{"formula": "orthorhombic Li2GeO3", "sg": "Cmc2_1", "xc": "PBEsol", "volume of the conventional unit cell (Z = 4) [Å³]": 254.9, "volume per atom [Å³]": 10.62}
{"formula": "orthorhombic AuAg2CuIn12", "sg": "Pmm2", "xc": "PET-OMat-S (machine-learned potential)", "volume of the conventional unit cell [Å³]": 408.1, "number of formula units Z": 1}
{"formula": "cubic Sr3CdO4", "sg": "I-43m", "xc": "r2SCAN", "volume of the conventional unit cell (Z = 8) [Å³]": 1027}
{"formula": "tetragonal ScPt6Zn", "sg": "P4/mmm", "xc": "PBEsol", "volume of the conventional unit cell [Å³]": 119.8, "number of formula units Z": 1}
{"formula": "tetragonal La7Pt16", "sg": "I-42m", "xc": "r2SCAN", "volume of the conventional unit cell (46 atoms) [Å³]": 950.4, "volume per atom [Å³]": 20.66}
{"formula": "trigonal TaPbSeS", "sg": "P31m", "xc": "PET-OMat-S (machine-learned potential)", "volume of the conventional unit cell [Å³]": 282.7, "number of atoms in the cell": 12, "volume per atom [Å³]": 23.56}
{"formula": "BaCaHf2O6", "sg": "P4/mmm", "xc": "PBEsol", "volume of the conventional unit cell (10 atoms) [Å³]": 138.1}
{"formula": "monoclinic YCl3", "sg": "C2/m", "xc": "PBE+D3(BJ)", "volume of the conventional unit cell [Å³]": 479.3, "number of atoms in the cell": 16, "volume per atom [Å³]": 29.96}
{"formula": "triclinic Li2MnVF10", "sg": "P-1", "xc": "PBE+U", "volume of the conventional unit cell (14 atoms) [Å³]": 207.1, "volume per atom [Å³]": 14.79}
{"formula": "UBi2O6", "sg": "P-3m1", "xc": "r2SCAN", "volume of the conventional unit cell [Å³]": 125.0, "number of formula units Z": 1}
{"formula": "tetragonal Y2Co5As2", "sg": "P4/mmm", "xc": "r2SCAN", "remark": "doubtful", "volume of the conventional unit cell [Å³]": 138.7, "number of formula units Z": 1}
{"formula": "hexagonal Zr3IrPt2Al3", "sg": "P-62m", "xc": "r2SCAN", "volume of the conventional unit cell (9 atoms) [Å³]": 158.7}
{"formula": "rock-salt SnTe", "xc": "PBEsol", "volume of the conventional unit cell (8 atoms) [Å³]": 247.6}
{"formula": "trigonal La6Mn2InGaS14", "sg": "P3", "xc": "r2SCAN", "remark": "not the ground state", "volume of the conventional unit cell [Å³]": 566.5, "number of atoms in the cell": 24}
{"formula": "trigonal Cs2AgGaBr6", "sg": "P-3m1", "xc": "HSEsol", "volume of the conventional unit cell (10 atoms) [Å³]": 332.9}
{"formula": "monoclinic TiVF6", "sg": "P2_1/c", "xc": "r²SCAN+U", "volume of the conventional unit cell (Z = 2) [Å³]": 216.5}